Computed values

* GaInN2 (Pmc21): MACE-MPA-0 (machine-learned potential) volume of the unit cell 109.9 Å³, number of formula units Z 2, volume per atom 13.73 Å³
* AsSeF (P21/c): r²SCAN+rVV10 volume of the unit cell 249.1 Å³, number of atoms in the cell 12
* IrCu (P-3m1): DFT-PBEsol volume of the conventional unit cell 104.4 Å³, number of formula units Z 4
* Ti2PbSrO6 (Fm-3m): DFT-PBEsol cell volume (40 atoms) 477.9 Å³
* KInO (C2/m): optB86b-vdW cell volume V (12 atoms) 269.6 Å³
* V2MoGe2 (P4/mbm): SevenNet-l3i5 (machine-learned potential) (remark: doubtful: it relaxed to a cell whose proportions differ from the given one's by over 8%) unit cell volume 147.5 Å³, number of formula units Z 2, volume per atom 14.75 Å³
* Na3EuBi2S6 (C2/m): DFT-HSE06 volume of the conventional unit cell (Z = 2) 571.7 Å³, volume per atom 23.82 Å³
* Re2S3Te (P3m1): PBE+D3(BJ) volume of the conventional unit cell 111.8 Å³, number of formula units Z 1
* VNaO2 (I41/a): r²SCAN+U cell volume V 330.6 Å³, number of atoms in the cell 32
* Pd12TaY3 (P4/mmm): DFT-r2SCAN unit cell volume (16 atoms) 266.1 Å³
* Zn3CdSSe3 (Cm): Stillinger-Weber (force field) unit cell volume (16 atoms) 371.8 Å³
* Ge2BiSb3Te8 (Pm): rev-vdW-DF2 unit cell volume 442.3 Å³, number of atoms in the cell 14, volume per atom 31.59 Å³
* Pd3Pb2Sb (P63/mmc): r²SCAN+rVV10 unit-cell volume 253.4 Å³, number of formula units Z 2
* Al4GaInCdLa (P4mm): WC unit cell volume (8 atoms) 174.1 Å³
* PdFeSe4 (P21/c): DFT-PBEsol unit-cell volume (12 atoms) 206.7 Å³
* ZnMg3O4 (I4/mmm): MACE-MPA-0 (machine-learned potential) unit cell volume (16 atoms) 156.3 Å³
* GaSc2 (I4/mmm): optPBE-vdW unit cell volume 125.8 Å³, number of formula units Z 2
* MoGeSi (I4mm): DFT-r2SCAN unit cell volume 85.14 Å³, number of atoms in the cell 6
* CaF2·4H2O (P1): r²SCAN+D3 unit-cell volume (Z = 1) 135.4 Å³
* Ac2O3 (P-3m1): DFT-HSE06 cell volume (Z = 1) 91.00 Å³, volume per atom 18.20 Å³
* Mg2Cd5Se2Te5 (R3m): DFT-PBEsol unit cell volume (hexagonal axes, 42 atoms) 1342 Å³, volume per atom 31.96 Å³
* NbZr2N (P63/mmc): PET-OMAD-S (machine-learned potential) conventional cell volume 131.3 Å³, number of formula units Z 2, volume per atom 16.41 Å³
* VNi (P4/mmm): MS2 unit-cell volume 23.15 Å³, number of formula units Z 1
* W2TiB4 (Immm): DFT-r2SCAN cell volume V 133.6 Å³, number of atoms in the cell 14